DFT results

At the r²SCAN level, a hydrogen interstitial in Y7Ni22 [No. 225] shows a binding energy of one added H atom of 1.07 eV, a volume that one added H atom takes up of -1.5 Å³ and a change of the cell's net moment with one H atom added of -0.16 μB.
According to r²SCAN, a hydrogen interstitial in Lu2MgHfAs4 [No. 139] has a binding energy of one added H atom of -1.07 eV, a volume that one added H atom takes up of 1.7 Å³ and a change of the cell's net moment with one H atom added of 0.00 μB.